## ordered Cs2Se0.5Te0.5 (space group P4/mmm)
PET-MAD-S 1.6 (machine-learned potential) results
remark: without LO-TO splitting
highest-frequency Γ mode without LO–TO splitting: 90 cm^-1

## Sc2HfGa (space group P4/mmm)
hybrid DFT (HSE06) results
K_0: 83 GPa

## Ce2Sb (space group I4/mmm)
r2SCAN+rVV10 results
average Bader charge of Ce: 0.88 e
average Bader charge of Sb: -1.77 e

## intermetallic IrPd3Cu4 (space group P4/mmm)
DFT-PBEsol results
elastic stiffness constant C33: 219.4 GPa
elastic stiffness constant C44: 103.7 GPa
polycrystalline Poisson's ratio ν (Hill average): 0.364
polycrystalline longitudinal elastic wave velocity v_l: 4.820 km s⁻¹
aggregate shear-wave velocity V_S: 2.228 km s⁻¹
Debye temperature from elastic constants: 318.1 K

## melt-quenched amorphous (SiO2)0.7(ZnO)0.3
r2SCAN+rVV10 results
remark: a learned potential made the glass
Cahill minimum lattice thermal conductivity at 300 K: 0.92 W m-1 K-1
high-temperature minimum thermal conductivity (Cahill model): 1.0 W m-1 K-1
longitudinal acoustic velocity: 5.07 km s⁻¹
transverse sound velocity: 2.86 km s⁻¹

## sodium thallium tungsten oxide (NaTl3W2O8) (space group P-3m1)
r2SCAN shifted to the HSE06 gap results
ordinary refractive index at 589 nm: 2.07
refractive index along the c axis at 589 nm: 2.12

## 2H-S2Sn (space group P-3m1), Sn_S center
r2SCAN+rVV10 with HSE06 band edges results
remark: further charges may be stable
full width at half maximum of the emission band at 300 K for hole capture at charge +2: 0.40 eV

## KSbIF3 (space group P-1)
DFT (r2SCAN) results
effective mass of electrons at an angle of 15° to the crystallographic a axis: 0.76 m_0
electron effective mass m_e* (6° off the b-axis): 1.3 m_0
effective mass of electrons at an angle of 8° to the normal of the ab plane: 2.0 m_0

## Co4Fe4Ge3Si (space group Cc)
hybrid DFT (HSE06) results
calculated energy gap: 0.0 eV

## Cl2NbSe2 (space group P-1)
HSE12 results
remark: doubtful
average electron effective mass: 1.22 m_0

## intermetallic TiW4 (space group C2/m)
DFT (r2SCAN) results
calculated energy gap: 0.0 eV

## Ge3Si13 (space group P1), interstitial Br
DFT (r2SCAN) results
ΔV_rel(Br_i): 23.3 Å³
Δμ_tot of the cell upon incorporation of a single Br atom: 0.00 μB